Simulation summary

According to r²SCAN, hexagonal Ti2RhPdAl2 (space group No. 187) has a Fermi-level DOS projected onto Ti 3d orbitals (per eV per Ti atom) of 1.11, a Fermi-level DOS projected onto Rh 4d orbitals (per eV per Rh atom) of 0.33, a Fermi-level DOS projected onto Pd 4d orbitals (per eV per Pd atom) of 0.17 and a Fermi-level DOS projected onto Al 3p orbitals (per eV per Al atom) of 0.23. At the r²SCAN level, orthorhombic SmRhGe (space group No. 62) shows a Fermi-level DOS projected onto Sm 5d orbitals (per eV per Sm atom) of 0.52, a Fermi-level DOS projected onto Rh 4d orbitals (per eV per Rh atom) of 0.47, a Fermi-level DOS projected onto Ge 4s orbitals (per eV per Ge atom) of 0.031 and a Fermi-level DOS projected onto Ge 4p orbitals (per eV per Ge atom) of 0.38.